{"formula": "rhombohedral ordered HgS₀.₇₅Se₀.₂₅", "sg": "No. 160", "xc": "PET-OMAD-S (machine-learned potential)", "unit cell volume (hexagonal axes) [Å³]": 627.9, "number of atoms in the cell": 24}
{"formula": "hexagonal C2 In1 Ti4 Zn1", "sg": "No. 187", "xc": "SCAN", "unit cell volume (8 atoms) [Å³]": 113.7}
{"formula": "AlNb2Mo", "sg": "Immm", "xc": "GGA-PBEsol", "unit cell volume [Å³]": 131.7, "number of formula units Z": 2}
{"formula": "trigonal Eu2 O5", "sg": "No. 164", "xc": "GGA-PBE", "cell volume V [Å³]": 101.6, "number of formula units Z": 1}
{"formula": "monoclinic Si1 Y1", "sg": "No. 11", "xc": "PET-OMat-S (machine-learned potential)", "conventional cell volume (4 atoms) [Å³]": 86.82}
{"formula": "orthorhombic H1 I2 K1", "sg": "No. 71", "xc": "r2SCANh", "unit cell volume (8 atoms) [Å³]": 316.3, "volume per atom [Å³]": 39.54}
{"formula": "tetragonal Ba1 Ge2 Mg2", "sg": "No. 139", "xc": "GGA-PBEsol", "unit cell volume [Å³]": 242.0, "number of formula units Z": 2}
{"formula": "trigonal Mo1 S2 Se2 Ta1", "sg": "No. 156", "xc": "optB88-vdW", "unit cell volume [Å³]": 124.4, "number of formula units Z": 1, "volume per atom [Å³]": 20.73}
{"formula": "orthorhombic Al1 Ru2 Sc6", "sg": "No. 71", "xc": "r²SCAN", "unit-cell volume [Å³]": 744.8, "number of formula units Z": 4}
{"formula": "tetragonal Hf1 Pd8", "sg": "No. 139", "xc": "r²SCAN", "cell volume (18 atoms) [Å³]": 275.9}
{"formula": "NaAcTe2", "sg": "R-3m", "xc": "r²SCAN", "cell volume V (hexagonal axes) [Å³]": 445.2, "number of formula units Z": 3}
{"formula": "rhombohedral Cd5 Se1 Te4", "sg": "No. 160", "xc": "bond-order (force field)", "unit cell volume (hexagonal axes) [Å³]": 979.8, "number of formula units Z": 3}
{"formula": "orthorhombic Cu3 I2 Se1", "sg": "No. 44", "xc": "r²SCAN", "conventional cell volume (12 atoms) [Å³]": 297.6}
{"formula": "cubic F6 Ga1 In2 Na1", "sg": "No. 225", "xc": "optB88-vdW", "cell volume V (Z = 4) [Å³]": 609.3, "volume per atom [Å³]": 15.23}
{"formula": "monoclinic Au2 La1 Mg1 Zn2", "sg": "No. 12", "xc": "SevenNet-l3i5 (machine-learned potential)", "volume of the conventional unit cell [Å³]": 253.2, "number of formula units Z": 2, "volume per atom [Å³]": 21.10}
{"formula": "hexagonal Co3 Mo2 Si1", "sg": "No. 194", "xc": "GGA-PBEsol", "unit-cell volume [Å³]": 140.5, "number of atoms in the cell": 12}